r2SCAN predicts that GeO2 (Cc, no. 9) has a maximum Pockels coefficient r_max of 1.93 pm/V, a maximum n³r of 8.20 pm/V and a maximum electro-optic figure of merit n³r/ε (ε along the field) of 1.69 pm/V. r2SCAN and r2SCAN+rVV10 predicts that Ga2TeS2 (I41md) has a maximum Pockels coefficient r_max of 1.50 pm/V, a maximum n³r of 20.8 pm/V and a maximum electro-optic figure of merit n³r/ε (ε along the field) of 2.82 pm/V. r2SCAN gives CuLi2Sb (F-43m, no. 216) a maximum Pockels coefficient r_max of 4.16 pm/V, a maximum n³r of 233 pm/V, a maximum electro-optic figure of merit n³r/ε (ε along the field) of 10.5 pm/V and a RI of 3.826. r2SCAN gives Al2Zn3Se6 (R3, no. 146) a maximum Pockels coefficient r_max of 1.87 pm/V, a maximum n³r of 26.8 pm/V and a maximum electro-optic figure of merit n³r/ε (ε along the field) of 2.91 pm/V. r2SCAN gives PtAsP (P213, no. 198) a maximum Pockels coefficient r_max of 0.30 pm/V, a maximum n³r of 26.1 pm/V, a maximum electro-optic figure of merit n³r/ε (ε along the field) of 1.13 pm/V and a RI of 4.448. r2SCAN predicts that GaSbO4 (I41md, no. 109) has a maximum Pockels coefficient r_max of 0.45 pm/V, a maximum n³r of 4.03 pm/V and a maximum electro-optic figure of merit n³r/ε (ε along the field) of 0.40 pm/V. r2SCAN gives Ca4SbPO (I4mm, no. 107) a maximum Pockels coefficient r_max of 1.50 pm/V, a maximum n³r of 28.6 pm/V and a maximum electro-optic figure of merit n³r/ε (ε along the field) of 1.97 pm/V.